DFT results

Calculations on F₃HgIn [Pm3̄m, No. 221] with vdW-DF-cx yield a volume of the conventional unit cell (Z = 1) of 91.48 Å³.

With DFT-PBEsol, we obtain for AgCs₃K₂Sb₂ [R3̄m, No. 166] a volume of the conventional unit cell (hexagonal axes, 24 atoms) of 961.3 Å³.

Calculations on Ca2RuTaO6 [C2/m] with DFT-PBEsol yield a volume of the conventional unit cell (Z = 2) of 234.8 Å³.

With DFT (r2SCAN), we obtain for Re₂Yb [P6₃/mmc, No. 194] a volume of the conventional unit cell (12 atoms) of 216.4 Å³.

With PET-OMat-S (machine-learned potential), we obtain for AuPd₄ [C2/m, No. 12] a volume of the conventional unit cell of 158.5 Å³, a number of atoms in the cell of 10 and a volume per atom of 15.85 Å³.

With DFT-PBEsol, we obtain for Au₅CaMg [I4̄m2, No. 119] a volume of the conventional unit cell (Z = 2) of 265.0 Å³.

Calculations on Ca2MgAu4Ga3 [P-4m2] with DFT-PBEsol yield a volume of the conventional unit cell (Z = 1) of 203.8 Å³ and a volume per atom of 20.38 Å³.

With DFT (r2SCAN), we obtain for B2 MgPd a volume of the conventional unit cell of 31.40 Å³ and a number of atoms in the cell of 2.